Calculated properties

Task: estimate the SG4 result for a trigonal Cu2 La1 Sb2 Sr1(11-20) slab in P-3m1, no. 164 (t_film = 8.8 Å) (remark: doubtful: it includes the strain energy of another functional's geometry).
Answer: γ_surf 1.04 J m⁻²

Q: What does r2SCAN+rVV10 give for a monoclinic CsLiSO₃·2H₂O(110) slab in Cm, no. 8?
A: The γ_surf is 0.42 J m⁻².

Task: estimate the r2SCAN result for a tetragonal As2 Ba1 Cu6(001) slab in P4/mmm, no. 123.
Answer: γ_surf 0.64 J m⁻²

Q: What does r2SCAN give for an orthorhombic Hf1 V1 W1(103) slab in Imma, no. 74?
A: The γ_surf is 2.68 J m⁻².

Q: What does r2SCAN+rVV10 give for the (110) surface of Sr2ZnMoO6 in I4/m?
A: The γ_surf is 1.28 J m⁻².

Task: estimate the r2SCAN result for a cubic Al2 N1 Zr6(311) slab in Fm-3m, no. 225.
Answer: γ_surf 1.84 J m⁻²

Task: estimate the r2SCAN+rVV10 result for a trigonal Hf1 Nb5(01-12) slab in P-3m1, no. 164.
Answer: γ_surf 2.56 J m⁻²

Task: estimate the r2SCAN+rVV10 result for a tetragonal ordered Mg₀.₂₅Hg₀.₅Cd₀.₂₅S(001) slab in I-42m, no. 121 (terminated by a half-occupied layer of Hg over 2 S).
Answer: γ_surf 0.35 J m⁻²

Task: estimate the PET-OMat-S+D3(BJ) (machine-learned potential) result for a monoclinic Mn2 O8 Sn1 Sr2(110) slab in C2/m, no. 12 (t_film = 15.5 Å).
Answer: γ_surf 1.00 J m⁻²

Q: What does r2SCAN give for a monoclinic Ga16 Pd1 Se16 Sr7 Te16(210) slab in P2, no. 3?
A: The γ_surf is 0.34 J m⁻².

Task: estimate the r2SCAN+rVV10 result for a monoclinic Cs1 F2 O5 Ta1 W1(010) slab in Cm, no. 8.
Answer: γ_surf 1.08 J m⁻²

Task: estimate the HSE12s result for the (110) surface of Y3Co2Ni in P4/mmm (9.4 Å film) (remark: doubtful: it includes the strain energy of another functional's geometry).
Answer: γ_surf 1.27 J m⁻²

Q: What does PBEsol give for the (100) surface of AuPb3 in I-42m (9.0 Å film)?
A: The γ_surf is 0.58 J m⁻².

Q: What does HSE06 give for the (10-10) surface of Nb2GaN in P63/mmc (10.8 Å film) (remark: doubtful: it includes the strain energy of another functional's geometry)?
A: The γ_surf is 2.54 J m⁻².

Task: estimate the r2SCAN+rVV10 result for the (31-1) surface of PdGa15Ge4Sb8Te4 in Cm.
Answer: γ_surf 0.73 J m⁻²

Q: What does SevenNet-0 (machine-learned potential) give for the (11-20) surface of SrHOCl in P63mc (8.2 Å film)?
A: The γ_surf is 0.41 J m⁻².

Q: What does r2SCAN give for a hexagonal C2 Pb1 Ti3(0001) slab in P6₃/mmc, no. 194?
A: The γ_surf is 1.32 J m⁻².

Task: estimate the r2SCAN result for a tetragonal Si2 Ti1(110) slab in I4₁/amd, no. 141.
Answer: γ_surf 1.69 J m⁻²

Task: estimate the r2SCAN+rVV10 result for the (11-20) surface of PtMo12S24 in P3m1.
Answer: γ_surf 2.05 J m⁻²

Task: estimate the r2SCAN result for the (10-10) surface of Y3RhGa3Si2 in P-62m (11.8 Å film).
Answer: γ_surf 1.24 J m⁻²

Task: estimate the r2SCAN+D3(BJ)-ATM result for a m-ZrO₂(110) slab (t_film = 7.3 Å).
Answer: γ_surf 1.57 J m⁻²
Experiment gives ZrO2 (monoclinic, P21/c) a mean surface energy of 1.9 J/m² (surface enthalpy, derived from calorimetric data).

Q: What does r2SCAN+rVV10 give for the (114) surface of LiGa3As2Te2 in P-4m2?
A: The γ_surf is 0.59 J m⁻².

Task: estimate the r2SCAN+rVV10 result for the (0001) surface of PbSnO3 in R-3.
Answer: γ_surf 0.13 J m⁻²

Q: What does vdW-DF give for an orthorhombic F8 Mg1 Sr1 Zn2(010) slab in Cmmm, no. 65 (t_film = 7.0 Å) (remark: doubtful: it includes the strain energy of another functional's geometry)?
A: The γ_surf is 0.52 J m⁻².